Q: What does MACE-MPA-0 (machine-learned potential) give for Ru<sub>3</sub>Nb<sub>2</sub>Y [P4/mmm]?
A: The cell volume is 105.3 Å³, the number of atoms in the cell is 6 and the volume per atom is 17.56 Å³.

Task: estimate the MACE-MPA-0 (machine-learned potential) result for BeBa<sub>2</sub>N<sub>2</sub> [I4/mmm].
Answer: conventional cell volume (Z = 2) 205.4 Å³

Task: estimate the MACE-MPA-0 (machine-learned potential) result for ordered Zn<sub>0.2</sub>Cd<sub>0.8</sub>S<sub>0.4</sub>Te<sub>0.6</sub> [R3m].
Answer: unit cell volume (hexagonal axes, 30 atoms) 929.7 Å³

Q: What does SCAN+rVV10 give for WAlInO6 [P-31c, trigonal]?
A: The unit cell volume is 195.8 Å³ and the number of formula units Z is 2.

Q: What does PET-OMAD-S (machine-learned potential) give for Sn<sub>3</sub>Pb<sub>3</sub>Se<sub>5</sub>Te [C2/m]?
A: The unit cell volume is 679.3 Å³ and the number of atoms in the cell is 24.

Task: estimate the hybrid DFT (HSE06) result for GaMg<sub>2</sub>PN<sub>4</sub> [Pmn2<sub>1</sub>].
Answer: unit cell volume 175.2 Å³ and number of atoms in the cell 16

Task: estimate the DFT (r2SCAN) result for Ce2AlGe2 [P4/mbm].
Answer: cell volume V 232.8 Å³ and number of atoms in the cell 10

Q: What does PET-MAD-S 1.6 (machine-learned potential) give for HfTi<sub>2</sub>CN<sub>2</sub> [Imm2]?
A: The volume of the unit cell (Z = 2) is 126.6 Å³.